Computed values

W3TaSe4Te4 in No. 25; PBE+D3(BJ); conventional cell volume (Z = 1): 269.2 Å³
Co11Pb3Si2 in P4/mmm; DFT (r2SCAN) (remark: doubtful); volume of the conventional unit cell: 209.2 Å³; number of formula units Z: 1
Cs2TlAsBr6 in No. 148; r2SCAN+rVV10; cell volume (hexagonal axes, Z = 3): 1100 Å³; volume per atom: 36.67 Å³
Ac2Ge2Te in No. 166; r2SCAN+rVV10; volume of the conventional unit cell (hexagonal axes): 458.9 Å³; number of atoms in the cell: 15
In7PAs6 in R3m; SevenNet-0 (machine-learned potential); unit cell volume (hexagonal axes, Z = 3): 1223 Å³
BeCO3 in Ama2; PBE0; volume of the conventional unit cell: 613.2 Å³; number of atoms in the cell: 60
Ta2TiB6 in No. 191; DFT (PBEsol); unit cell volume: 79.29 Å³; number of atoms in the cell: 9
In5GaP5As in No. 156; DFT (PBEsol); unit-cell volume: 299.4 Å³; number of formula units Z: 1
VTi2ZrN4 in No. 10; PET-OMat-S (machine-learned potential); unit cell volume (Z = 1): 80.91 Å³
SOD-ZnO; DFT (PBE); unit cell volume (12 atoms): 181.7 Å³
BaSrCu3O5 in No. 38; DFT (PBEsol); cell volume V (Z = 2): 276.4 Å³
Ba10Bi7Sb3O30 in No. 2; DFT (r2SCAN); unit cell volume (50 atoms): 803.0 Å³
Ti5Pt3 in P-4m2; PET-MAD-S 1.6 (machine-learned potential); cell volume V: 124.7 Å³; number of atoms in the cell: 8; volume per atom: 15.59 Å³
ordered In0.5Ga0.25Al0.25P in No. 82; DFT (r2SCAN); cell volume V: 366.1 Å³; number of atoms in the cell: 16; volume per atom: 22.88 Å³
Cs3Ga3Te2S4 in No. 15; DFT (r2SCAN); volume of the unit cell (48 atoms): 1705 Å³; volume per atom: 35.52 Å³
PtPd6Cd in No. 123; DFT (r2SCAN); cell volume (8 atoms): 123.8 Å³; volume per atom: 15.48 Å³
FeGa2O4 in No. 164; rVV10; conventional cell volume: 82.47 Å³; number of formula units Z: 1; volume per atom: 11.78 Å³
KMg4Sb3 in No. 123; DFT (r2SCAN); volume of the unit cell (Z = 1): 245.2 Å³
Co16InSi15 in No. 225; DFT (r2SCAN); cell volume: 1385 Å³; number of formula units Z: 4; volume per atom: 10.82 Å³
Cs2SnCl4I2 in No. 139; DFT (r2SCAN); unit cell volume: 660.6 Å³; number of formula units Z: 2; volume per atom: 36.70 Å³
CsNaSrI4 in No. 74; DFT (r2SCAN); unit cell volume: 1453 Å³; number of atoms in the cell: 28
Nb3W3C5 in No. 8; PET-OMat-S (machine-learned potential); unit cell volume (22 atoms): 260.3 Å³
GaAl3As4 in No. 38; PET-OMat-S+D3(BJ) (machine-learned potential); unit-cell volume: 365.1 Å³; number of formula units Z: 2; volume per atom: 22.82 Å³
sulvanite-type Cu3TaSe4; DFT (r2SCAN); volume of the conventional unit cell (Z = 1): 182.0 Å³